Calculated properties

PBEsol+DMFT at 600 K with a fixed double counting, paramagnetic predicts that Fe7 Mo1 Si8 Y4 in C2 (double counting: fixed, bands: pbesol, kelvin: 600) has a paramagnetic DMFT band gap of 0.0 eV, a ratio of the DMFT effective mass to the band mass of 2.81, a γ_DMFT per f.u. of 196.6 mJ/(mol K²), a largest dynamically screened local magnetic moment along a single axis in the paramagnetic phase (DMFT) of 1.44 μB and a maximum DMFT instantaneous local moment √⟨m_z²⟩ of 2.14 μB.